Crystal & Space group & Method & Mean plasma frequency [eV] \\
\hline
Y2IrGe2 & C2/m & r2SCAN+rVV10, from the Fermi surface & 2.92 \\
CuAl8 & I4/mmm & r2SCAN, from the Fermi surface & 9.66 \\